Computed values

[r2SCAN] KSnSb (P6_3mc): net spin moment = 0.0 Bohr magnetons per atom
[r2SCAN] Cu7Sb (P4/mmm): net spin moment = 0.0 Bohr magnetons per atom
[rev-vdW-DF2] Sb2Po2Se (R-3m): net spin moment = 0.0 Bohr magnetons per atom
[r2SCAN] Cs2Ba2SnTe (P21/m): net spin moment = 0.0 Bohr magnetons per atom
[r2SCAN] LiBaBr3 (Ama2): net spin moment = 0.0 Bohr magnetons per atom
[r2SCAN] Sr2CdAs2 (Cmc2_1): net spin moment = 0.0 Bohr magnetons per atom
[HSE06] CsAcNb2O7 (P4/mmm): net spin moment = 0.0 Bohr magnetons per atom
[PBE] Gd3Si5 (P-62m): net spin moment = 0.0 Bohr magnetons per atom
[r2SCAN] CsLuF4 (C222_1): net spin moment = 0.0 Bohr magnetons per atom
[r2SCAN] HfRu9 (Pmma): net spin moment = 0.0 Bohr magnetons per atom
[r2SCAN+rVV10] KPdBr3 (Pnma): net spin moment = 0.0 Bohr magnetons per atom
[r2SCAN] U2Se4S (P42/nmc) (remark: the magnetic order is undecided): net spin moment = 0.0 Bohr magnetons per atom